Computed values

We ran r2SCAN+U on monoclinic Zn2NiSeO6 [C2/c, no. 15] and found that its electron mass 17° off the a-axis is 0.29 m_e, its electron effective mass along b is 0.34 m_e and its electron effective mass along a direction 17° from the reciprocal axis c* is 0.37 m_e.

When rhombohedral Bi2Sb2STe5 [R3m, no. 160] (-1% strain applied along the [11-20] axis) is calculated with rev-vdW-DF2, the calculated direct band gap is 0.281 eV.

When orthorhombic Sr3LaNi2O8 [Amm2, no. 38] is calculated with r2SCAN+U, the net magnetic moment μ is 0.07 μB/atom.

We ran r2SCAN meta-GGA on trigonal YBiWO6 [P-31c, no. 163] and found that its average Bader charge of Y is 2.25 e, its average Bader charge of Bi is 2.08 e, its average Bader charge of W is 3.12 e and its average Bader charge of O is -1.24 e.

When trigonal Ta2WSi2C5 [P3m1, no. 156] is calculated with GGA-PBEsol, the mass per unit volume is 8.975 g cm⁻³, the mean NN distance is 1.968 angstrom, the lattice parameter along the a axis is 3.191 angstrom, the unit-cell parameter c is 27.78 angstrom and the mean W-site bond distance (CN = 4) is 2.040 angstrom.

We ran r2SCAN+SOC on C9H6N2O5 [P-1] and found that its valence-band spin splitting is 0.00 meV, its coefficient α of the SOC-induced valence-band spin splitting is 0.00 eV Å, its spin splitting of the conduction band is 0.00 meV and its k-linear conduction-band spin-splitting coefficient is 0.00 eV Å.

When orthorhombic Ta3Al [Cmcm, no. 63] is calculated with DFT-LDA, the volume is 16.6 Å³ per atom.

When holes in WO2(TeO3) [Cc] is calculated with HSE06+SOC, the S (300 K, doping 1e+18 cm⁻³) is 565 uV/K, the S (300 K, doping 1e+19 cm⁻³) is 370 uV/K, the S (300 K, doping 1e+20 cm⁻³) is 197 uV/K and the S (300 K, doping 1e+21 cm⁻³) is 70 uV/K.

When triclinic CsRbFe2Br8 [P-1, no. 2] is calculated with r2SCAN+U+rVV10, the volume is 37.7 Å³ per atom.

When a random mixed crystal of La0.625Y0.375ScO3 [Pnma, no. 62] is calculated with HSE06 hybrid DFT, the calculated band-gap energy is 5.95 eV.

We ran HISS on orthorhombic Zr2TaNbGe2 [Immm, no. 71] ((001) plane strained biaxially by -3%) and found that its volume is 17.6 Å³ per atom.

We ran HSE06 hybrid DFT on cubic Cs3SO4H [P-43m, no. 215] and found that its lattice parameter along the a axis is 6.022 angstrom, its mass per unit volume is 3.770 g cm⁻³ and its mean NN distance is 2.162 angstrom.

We ran r2SCAN meta-GGA on monoclinic Sc2IrSi [P2_1/m, no. 11] and found that its plasma frequency is 3.23 eV, its root-mean-square Fermi velocity is 3.99 ×10⁵ m/s, its ρλ is 20.0 ×10⁻¹⁶ Ω m², its ħω_p,min is 2.01 eV, its ωp,max is 4.28 eV and its ρλ along the most favorable axis is 12.4 ×10⁻¹⁶ Ω m².

When trigonal YCrUO6 [P-31c, no. 163] is calculated with HSE06 hybrid DFT, the largest magnitude of the magnetisation integrated over one Cr-centred atomic sphere is 2.43 μB.

We ran r2SCAN meta-GGA on HZO [P2_1/c, no. 14] and found that its first-order pressure coefficient of the electronic gap is 15.6 meV/GPa, its calculated volume deformation potential of the band gap aV is -3.37 eV, its calculated V(∂Eg^dir/∂V) is -3.37 eV and its modulus of hydrostatic compression is 216 GPa.

We ran DFT-LDA on alpha-zinc phosphide and found that its calculated band-gap energy is 0.22 eV. As measured, it has a band gap of 1.5 eV (300 K, direct).